formula & space group & case & functional & remark & result \\
\hline
InRu₂Al₃ & P4/mmm & - & WC & - & N(E) within ~0.2 eV of EF 0.290 states/eV per atom \\
BaCoSi(100) surface & P4/nmm & 5.8 Å thick film & r²SCAN+rVV10 & - & N(E) within ~0.2 eV of EF 0.616 states/eV per atom; largest local spin magnetic moment μ_spin 0.000 Bohr magnetons \\
cubic Laves phase YbCo₂ & - & - & SOGGA & 4f moments left out & N(E) within ~0.2 eV of EF 1.468 states/eV per atom; spin polarization near EF -56.42 %; largest local spin magnetic moment μ_spin 0.972 Bohr magnetons \\
Nd₂Fe₂O₃Se₂ & I4/mmm & - & DFT-PBEsol & doubtful & N(E) within ~0.2 eV of EF 1.896 states/eV per atom; spin polarization near EF 65.08 % \\
CuGe₂Bi₃ & Imm2 & - & DFT-r2SCAN & - & N(E) within ~0.2 eV of EF 0.185 states/eV per atom \\
Y2Cr2C3 & C2/m & -2% biaxial strain in the (001) plane & DFT-PBEsol & - & N(E) within ~0.2 eV of EF 0.606 states/eV per atom; strain energy Es 9.430 meV/atom; half-trace of the in-plane stress tensor (compression negative) -5.998 GPa \\
Sc₆Se₅S(010) surface & C2/m & 17.1 Å thick film & r²SCAN-L & - & N(E) within ~0.2 eV of EF 0.319 states/eV per atom \\
Zr₈MnNi & C2/m & -0.75% uniaxial deformation along [010] & DFT-PBEsol & - & N(E) within ~0.2 eV of EF 1.208 states/eV per atom; strain energy Es 0.445 meV/atom; longitudinal stress in uniaxial tension (+) or compression (−) -1.011 GPa \\
FePt₂Au & - & film, in (11-20) orientation,, about 8 Å thick, with silver in place of the outermost gold & DFT-PBEsol & - & N(E) within ~0.2 eV of EF 0.745 states/eV per atom; spin polarization near EF -38.94 %; largest local spin magnetic moment μ_spin 3.123 Bohr magnetons \\
VTiSe₃Te & Cm & - & rev-vdW-DF2 & doubtful & N(E) within ~0.2 eV of EF 0.606 states/eV per atom \\
HfTiN2 & Pmma & on the lattice of HfMoN2 & DFT (LDA) & - & N(E) within ~0.2 eV of EF 0.434 states/eV per atom \\
Y₂CuPt & Fm-3m & - & DFT-PBEsol & - & N(E) within ~0.2 eV of EF 0.630 states/eV per atom; Fermi velocity averaged over the Fermi surface 5.273 10⁵ m/s; direction-averaged Drude plasma frequency 5.183 eV; orientation-averaged ρλ product 10.86 10⁻¹⁶ Ω m² \\